DFT results

[MACE-MPA-0 (machine-learned potential)] MgRuSn2O6 in C2/m: unit cell volume = 242.9 Å³, number of formula units Z = 2, volume per atom = 12.14 Å³
[r²SCAN] PtGeSeTe in P4/mmm: volume of the conventional unit cell = 85.27 Å³, number of formula units Z = 1
[r²SCAN+rVV10] VS2 in R3m: unit cell volume (hexagonal axes, Z = 3) = 158.5 Å³
[PET-MAD-S 1.6 (machine-learned potential)] HfTi7Si8 in Pm: unit-cell volume = 241.7 Å³, number of formula units Z = 1, volume per atom = 15.10 Å³
[r²SCAN] Hf4Ga3Al in Pmm2: unit cell volume = 149.2 Å³, number of formula units Z = 1
[r²SCAN] Nb2RuB2 in P4/mnc: cell volume (20 atoms) = 237.2 Å³, volume per atom = 11.86 Å³
[LAK] bixbyite Dy2O3: volume of the conventional unit cell (Z = 16) = 1220 Å³, volume per atom = 15.25 Å³
[r²SCAN] Li4Mn3NbS8 in R-3m: unit cell volume (hexagonal axes) = 810.7 Å³, number of formula units Z = 3
[PET-MAD-S 1.6+D3(BJ) (machine-learned potential)] wurtzite GaSb in P6_3mc: conventional cell volume (4 atoms) = 113.7 Å³
[r²SCAN] Ca2Pd3Si in R-3m: cell volume V (hexagonal axes, Z = 3) = 327.2 Å³
[r²SCAN+U+rVV10] VOI in Pmmn: volume of the unit cell = 124.0 Å³, number of formula units Z = 2
[PBE] GdTaB3 in P2_1/m: cell volume (10 atoms) = 122.5 Å³, volume per atom = 12.25 Å³
[HSEsol] WPdPt in Cmcm: cell volume V (Z = 4) = 174.4 Å³
[HSE06] low-pressure Mg3BN3: volume of the conventional unit cell (Z = 2) = 173.2 Å³, volume per atom = 12.37 Å³
[PBE] HfNbV2O8 in P2: cell volume V = 150.0 Å³, number of atoms in the cell = 12
[PBEsol] TiTaSi2 in P-6m2: volume of the conventional unit cell = 60.65 Å³, number of formula units Z = 1, volume per atom = 15.16 Å³
[r²SCAN+D3(BJ)] C10H8Br2Cl2N2Pt in P-1: unit cell volume (Z = 1) = 320.8 Å³
[PBE] beta-cristobalite-type GeO2 in I-42d: volume of the unit cell = 201.1 Å³, number of atoms in the cell = 12
[HSE06] YTaAs in I4/mmm: unit cell volume (12 atoms) = 243.2 Å³
[optB86b-vdW] SbSI in Pnma: volume of the unit cell (12 atoms) = 389.0 Å³
[r²SCAN+D4] LiB2C2 in R-3m: cell volume (hexagonal axes) = 124.7 Å³, number of atoms in the cell = 15
[r²SCAN+rVV10] Gd3RuO7 in Cmcm: cell volume = 567.6 Å³, number of atoms in the cell = 44
[PBEsol] rock-salt ZnO in Fm-3m: cell volume = 77.61 Å³, number of formula units Z = 4, volume per atom = 9.702 Å³
[r²SCAN] Mg2Si in Fm-3m: unit cell volume = 253.4 Å³, number of formula units Z = 4